Simulation summary

r2SCAN+rVV10 and HSE06 predicts that Mg4MnTe5 [I-4] has an elastic stiffness constant C16 of 5.1 GPa.

r2SCAN+rVV10 predicts that C₆H₁₆N₆NiS₂ [P-1] has an elastic stiffness constant C45 of -5.2 GPa, an elastic stiffness constant C46 of -0.4 GPa and an elastic stiffness constant C56 of 5.2 GPa.

DFT (r2SCAN) gives MgVAsO6 [P-31c] an elastic stiffness constant C11 of 325 GPa, an elastic stiffness constant C12 of 156 GPa, an elastic stiffness constant C13 of 63.8 GPa, an elastic stiffness constant C33 of 182 GPa, an elastic stiffness constant C44 of 56.2 GPa and an elastic stiffness constant C15 of 6.0 GPa.

DFT (r2SCAN) predicts that KSr4(BO3)3 [Ama2] has an elastic stiffness constant C44 of 47.7 GPa, an elastic stiffness constant C55 of 40.0 GPa and an elastic stiffness constant C66 of 37.2 GPa.

DFT (r2SCAN) gives ScPd4Ag [C2/m] an elastic stiffness constant C44 of 78.1 GPa, an elastic stiffness constant C55 of 48.4 GPa, an elastic stiffness constant C66 of 68.2 GPa, an elastic stiffness constant C15 of 15.8 GPa, an elastic stiffness constant C25 of 6.9 GPa and an elastic stiffness constant C35 of -18.0 GPa.

r2SCAN+rVV10 gives cubic perovskite CsCaBr₃ [Pm-3m] an elastic stiffness constant C11 of 54.9 GPa, an elastic stiffness constant C12 of 9.2 GPa and an elastic stiffness constant C44 of 9.6 GPa.

DFT (r2SCAN) gives Hf2ZrFeCu2Al3 [Amm2] an elastic stiffness constant C44 of 50.3 GPa, an elastic stiffness constant C55 of 103 GPa and an elastic stiffness constant C66 of 100 GPa.

r2SCAN+rVV10 predicts that SrSb₂F₁₀ [Cc] has an elastic stiffness constant C44 of 18.4 GPa, an elastic stiffness constant C55 of 10.9 GPa, an elastic stiffness constant C66 of 2.1 GPa, an elastic stiffness constant C15 of -6.2 GPa, an elastic stiffness constant C25 of -4.0 GPa and an elastic stiffness constant C35 of 1.1 GPa.

DFT (r2SCAN) predicts that CuAg₃Zn₁₂ [P4/mmm] has an elastic stiffness constant C11 of 126 GPa, an elastic stiffness constant C12 of 88.4 GPa, an elastic stiffness constant C13 of 91.6 GPa, an elastic stiffness constant C33 of 121 GPa, an elastic stiffness constant C44 of 43.6 GPa and an elastic stiffness constant C66 of 44.3 GPa.

DFT (r2SCAN) predicts that Na₄P₃ [Cmcm] has an elastic stiffness constant C11 of 63.1 GPa, an elastic stiffness constant C12 of 19.0 GPa, an elastic stiffness constant C13 of 17.9 GPa, an elastic stiffness constant C22 of 49.9 GPa, an elastic stiffness constant C23 of 19.2 GPa and an elastic stiffness constant C33 of 49.9 GPa.

DFT (r2SCAN) gives Sr3Au2P4 [C2/m] (remark: elastically unstable) an elastic stiffness constant C44 of 5.2 GPa, an elastic stiffness constant C55 of 24.8 GPa, an elastic stiffness constant C66 of 3.3 GPa, an elastic stiffness constant C15 of -4.8 GPa, an elastic stiffness constant C25 of -0.6 GPa and an elastic stiffness constant C35 of -1.2 GPa.

DFT (r2SCAN) gives Sc6SeS5 [C2/m] an elastic stiffness constant C46 of 31.9 GPa.